Computed values

At the r2SCAN+rVV10 level, amorphous (TiO$_{2}$)$_{0.758}$(Nb$_{2}$O$_{5}$)$_{0.242}$ (remark: a learned potential made the glass) shows a volumetric mass density of 4.191 g/cm^3, a Young's modulus of 95.292 GPa, an average cation coordination number of 5.624, an average bond length of 1.942 Å and a formation energy of -3.098 eV per atom.
At the DFT (r2SCAN) level, MgCdSi2As4 in Aem2 shows a ρ$_{calc}$ of 4.283 g/cm^3, an average nearest-neighbor distance of 2.395 Å, an a-axis length of 8.341 Å, a b-axis length of 8.172 Å and a c of 11.21 Å.
As measured, MnO2 (pyrolusite, P42/mnm) has a density of 5.234 g/cm³ (X-ray). According to r2SCAN+U, MnO$_{2}$ in I4$_{1}$/amd, No. 141 has a ρ$_{calc}$ of 4.71 g/cm^3 and a decomposition energy (negative if stable) of 96 meV atom⁻¹.
According to DFT (r2SCAN), MgZrNiZn$_{3}$ in R3m, No. 160 has a ρ$_{calc}$ of 6.70 g/cm^3, an E$_{coh}$ per atom of 2.99 eV per atom and an electronic DOS g(E$_{F}$) of 0.647 per eV per atom.
According to r2SCAN+rVV10, La$_{2}$InSb$_{4}$ in P$\bar{4}$m2, No. 115 has a ρ$_{calc}$ of 6.80 g/cm^3, a decomposition energy (negative if stable) of 18 meV atom⁻¹, an E$_{coh}$ per atom of 4.10 eV per atom and an electronic DOS g(E$_{F}$) of 0.25 per eV per atom.
At the DFT (PBEsol) level, Hf3Al3C5 in P63/mmc shows a ρ$_{calc}$ of 8.70 g/cm^3, a decomposition energy (negative if stable) of -3 meV atom⁻¹ and an electronic DOS g(E$_{F}$) of 0.08 per eV per atom.
At the DFT (r2SCAN) level, BaIr4Ge6 in I-42m (remark: elastically unstable) shows a ρ$_{calc}$ of 10.9 g/cm^3.
According to DFT (r2SCAN), Pd$_{4}$Ag$_{3}$Zn in P4/mmm, No. 123 has a ρ$_{calc}$ of 10.88 g/cm^3, a decomposition energy (negative if stable) of 10 meV atom⁻¹, an E$_{coh}$ per atom of 3.52 eV per atom and an electronic DOS g(E$_{F}$) of 0.31 per eV per atom.
At the DFT (r2SCAN) level, AgSbSe in Pmn2$_{1}$, No. 31 shows a ρ$_{calc}$ of 6.76 g/cm^3, a decomposition energy (negative if stable) of 98 meV atom⁻¹, an E$_{coh}$ per atom of 2.71 eV per atom and an electronic DOS g(E$_{F}$) of 0.33 per eV per atom.
According to r2SCAN+rVV10, Cu$_{2}$Si$_{2}$S$_{5}$ in Cmc2$_{1}$, No. 36 has a ρ$_{calc}$ of 3.40 g/cm^3, a decomposition energy (negative if stable) of 14 meV atom⁻¹ and an E$_{coh}$ per atom of 4.31 eV per atom.
At the DFT (PBEsol) level, Ba$_{2}$Mg$_{4}$PdPt in Pm, No. 6 shows a ρ$_{calc}$ of 5.396 g/cm^3, an average nearest-neighbor distance of 2.864 Å, an a-axis length of 8.765 Å, a b-axis length of 8.170 Å, a c of 8.766 Å and a β (conventional cell) of 97.94 °.
According to r2SCAN+rVV10, AuGeTe in P2$_{1}$3, No. 198 has a ρ$_{calc}$ of 9.48 g/cm^3, a decomposition energy (negative if stable) of 17 meV atom⁻¹, an E$_{coh}$ per atom of 3.47 eV per atom and an electronic DOS g(E$_{F}$) of 0.42 per eV per atom.
At the DFT (r2SCAN) level, Sr$_{8}$SbAs$_{3}$ in Amm2, No. 38 shows a ρ$_{calc}$ of 4.243 g/cm^3, an average nearest-neighbor distance of 3.217 Å, an a-axis length of 6.925 Å, a b-axis length of 6.923 Å, a c of 17.10 Å and an average distance between Sb and its 9 nearest neighbours of 3.461 Å.
According to DFT (r2SCAN), Ba2HfNbTe6 in P3 has a ρ$_{calc}$ of 6.29 g/cm^3, a decomposition energy (negative if stable) of 47 meV atom⁻¹, an E$_{coh}$ per atom of 4.31 eV per atom and an electronic DOS g(E$_{F}$) of 0.28 per eV per atom.
At the DFT (r2SCAN) level, PrPd2Si2 in I4/mmm, tetragonal shows a ρ$_{calc}$ of 7.61 g/cm^3, a decomposition energy (negative if stable) of -65 meV atom⁻¹ and an electronic DOS g(E$_{F}$) of 0.43 per eV per atom.
According to DFT (r2SCAN), NiAsO3 in P-31m has a ρ$_{calc}$ of 4.83 g/cm^3, a decomposition energy (negative if stable) of 86 meV atom⁻¹ and an E$_{coh}$ per atom of 4.42 eV per atom.
According to r2SCAN+U+rVV10, Ni$_{2}$ZrRuCl$_{12}$ in P2/c, No. 13 has a ρ$_{calc}$ of 3.27 g/cm^3 and a decomposition energy (negative if stable) of 6 meV atom⁻¹.
According to r2SCAN+rVV10, Hf4Bi3Te in Pmmn has a ρ$_{calc}$ of 11.85 g/cm^3, a decomposition energy (negative if stable) of -3 meV atom⁻¹, an E$_{coh}$ per atom of 5.03 eV per atom and an electronic DOS g(E$_{F}$) of 0.41 per eV per atom.
According to DFT (r2SCAN), CuPt-ordered Ga2AsP in R3m has a ρ$_{calc}$ of 4.74 g/cm^3, a decomposition energy (negative if stable) of 10 meV atom⁻¹ and an E$_{coh}$ per atom of 3.46 eV per atom.
At the r2SCAN+rVV10 level, AgAl(AsO$_{4}$)F in Pnna, No. 52 shows a ρ$_{calc}$ of 4.84 g/cm^3, a decomposition energy (negative if stable) of 4 meV atom⁻¹ and an E$_{coh}$ per atom of 4.81 eV per atom.
At the DFT (r2SCAN) level, NaRuO$_{3}$ in Cmcm, No. 63 shows a ρ$_{calc}$ of 5.20 g/cm^3, a decomposition energy (negative if stable) of 37 meV atom⁻¹ and an E$_{coh}$ per atom of 4.55 eV per atom.
According to r2SCAN+rVV10, amorphous Ge44Se38Te18 (remark: a learned potential made the glass) has a density d of 4.89 g/cm^3.
At the r2SCAN+rVV10 level, amorphous Ge$_{19}$Te$_{43}$S$_{38}$ (at.%) (remark: a learned potential made the glass; the alloy has partly unmixed) shows a density d of 4.28 g/cm^3.
At the DFT (r2SCAN) level, InBi in P42/mnm shows a ρ$_{calc}$ of 6.59 g/cm^3, a decomposition energy (negative if stable) of 65 meV atom⁻¹ and an electronic DOS g(E$_{F}$) of 0.01 per eV per atom.